RbAlPH (P63mc) / DFT-LDA / conduction-band effective mass 0.43 m₀
Rb₂TlCl₅ (I4mm), on the lattice of Cs2TlCl5 / B3PW91 / theoretical smallest valence-to-conduction band gap at the same k-point 4.026 eV / median optical transition energy 10.63 eV
Ca₂ZnBiSb (Pmmn) / r²SCAN+rVV10 / n(Zn 3d) per atom summed over filled states 10 / band center ε_3d − E_VBM of occupied Zn states -8.04 eV / n(Bi 6s) per atom summed over filled states 1.9 / band center ε_6s − E_VBM of occupied Bi states -11.32 eV / n(Bi 6p) per atom summed over filled states 4.7 / band center ε_6p − E_VBM of occupied Bi states -2.55 eV
Ti₃NbRh₄ (Pmma) / r2SCAN meta-GGA / ρλ figure of merit along the worst transport axis 13.5 ×10⁻¹⁶ Ω m²